Simulation summary

r2SCAN meta-GGA gives GaRhTiMg (No. 216) (calculated at 600 K) a lattice thermal conductivity of 4.5 W/m·K, an isotopically pure lattice thermal conductivity of 4.6 W/m·K, a phonon thermal conductivity κ_ph in grains of size 100 nm of 3.9 W/m·K, a lattice thermal diffusivity (D_lat) of 1.7 mm²/s, a C_V of 2.71 MJ/(m³ K) and an anharmonic linewidth/frequency (heat-capacity-weighted, %) of 2.6. r2SCAN meta-GGA gives Bi4CaSi3O13 (No. 173) (calculated at 300 K) a lattice thermal conductivity along the a axis of 1.0 W/m·K, a κ_L,b of 1.0 W/m·K and a phonon thermal conductivity parallel to c of 0.98 W/m·K. r2SCAN meta-GGA predicts that SnMgTeO6 (No. 150) (calculated at 300 K) has a lattice thermal conductivity of 8.5 W/m·K, an isotopically pure lattice thermal conductivity of 8.7 W/m·K, a phonon thermal conductivity κ_ph in grains of size 100 nm of 4.6 W/m·K, a lattice thermal diffusivity (D_lat) of 3.3 mm²/s, a C_V of 2.59 MJ/(m³ K) and an anharmonic linewidth/frequency (heat-capacity-weighted, %) of 1.1. r2SCAN meta-GGA predicts that W2LuLiO8 (No. 13) (calculated at 300 K) has a lattice thermal conductivity of 2.4 W/m·K, an isotopically pure lattice thermal conductivity of 2.4 W/m·K, a phonon thermal conductivity κ_ph in grains of size 100 nm of 2.0 W/m·K, a lattice thermal diffusivity (D_lat) of 0.94 mm²/s, a C_V of 2.58 MJ/(m³ K) and an anharmonic linewidth/frequency (heat-capacity-weighted, %) of 3.1. r2SCAN meta-GGA gives InYBaO4 (No. 14) (calculated at 300 K) a lattice thermal conductivity of 3.5 W/m·K, an isotopically pure lattice thermal conductivity of 3.5 W/m·K, a phonon thermal conductivity κ_ph in grains of size 100 nm of 2.3 W/m·K, a lattice thermal diffusivity (D_lat) of 1.5 mm²/s, a C_V of 2.28 MJ/(m³ K) and an anharmonic linewidth/frequency (heat-capacity-weighted, %) of 3.3. r2SCAN meta-GGA gives olivine-type GdNaGeO4 (calculated at 600 K) a lattice thermal conductivity along the a axis of 1.8 W/m·K, a κ_L,b of 2.5 W/m·K and a phonon thermal conductivity parallel to c of 1.9 W/m·K. r2SCAN meta-GGA gives ordered CaHf0.5Ti0.5O3 (No. 14) (calculated at 600 K) a lattice thermal conductivity along the a axis of 2.5 W/m·K, a κ_L,b of 2.4 W/m·K and a phonon thermal conductivity parallel to c of 2.4 W/m·K. r2SCAN+U+rVV10 predicts that MnMgKCl6 (No. 15) (calculated at 300 K) has a lattice thermal conductivity along the a axis of 1.1 W/m·K, a κ_L,b of 0.90 W/m·K and a phonon thermal conductivity parallel to c of 0.53 W/m·K. r2SCAN meta-GGA predicts that defect chalcopyrite cadmium aluminum sulfide (calculated at 300 K) has a lattice thermal conductivity along the a axis of 6.9 W/m·K, a κ_L,b of 6.9 W/m·K and a phonon thermal conductivity parallel to c of 6.4 W/m·K. r2SCAN meta-GGA predicts that Al2CaSb2O7 (No. 155) (calculated at 300 K) has a lattice thermal conductivity along the a axis of 5.6 W/m·K, a κ_L,b of 5.6 W/m·K and a phonon thermal conductivity parallel to c of 4.0 W/m·K. r2SCAN meta-GGA predicts that Y3AgO6 (P-1) (at 300 K) has a lattice thermal conductivity along the a axis of 9.9 W/m·K, a κ_L,b of 11 W/m·K and a phonon thermal conductivity parallel to c of 8.4 W/m·K. r2SCAN+rVV10 gives MgSrBaSbAs (No. 36) (calculated at 300 K) a lattice thermal conductivity along the a axis of 2.7 W/m·K, a κ_L,b of 1.4 W/m·K and a phonon thermal conductivity parallel to c of 2.2 W/m·K. In experiments on CuFe2O4 (phase not stated), the thermal conductivity is 6.28 W/(m K) (298 K, approximate). r2SCAN+U gives inverse spinel cupric ferrite (No. 74) (calculated at 300 K) a lattice thermal conductivity of 16 W/m·K, an isotopically pure lattice thermal conductivity of 16 W/m·K, a phonon thermal conductivity κ_ph in grains of size 100 nm of 8.4 W/m·K, a lattice thermal diffusivity (D_lat) of 5.4 mm²/s, a C_V of 3.05 MJ/(m³ K) and an anharmonic linewidth/frequency (heat-capacity-weighted, %) of 1.6. r2SCAN+U predicts that VMgF4 (No. 65) (calculated at 300 K) has a lattice thermal conductivity of 17 W/m·K, an isotopically pure lattice thermal conductivity of 17 W/m·K, a phonon thermal conductivity κ_ph in grains of size 100 nm of 13 W/m·K, a lattice thermal diffusivity (D_lat) of 5.7 mm²/s, a C_V of 2.92 MJ/(m³ K) and an anharmonic linewidth/frequency (heat-capacity-weighted, %) of 1.4. r2SCAN meta-GGA gives TiBaTeO6 (No. 149) (calculated at 600 K) a lattice thermal conductivity along the a axis of 3.0 W/m·K, a κ_L,b of 3.0 W/m·K and a phonon thermal conductivity parallel to c of 1.7 W/m·K. r2SCAN+rVV10 gives CuBiSrSe3 (No. 11) (calculated at 300 K) a lattice thermal conductivity along the a axis of 0.91 W/m·K, a κ_L,b of 1.5 W/m·K and a phonon thermal conductivity parallel to c of 0.74 W/m·K.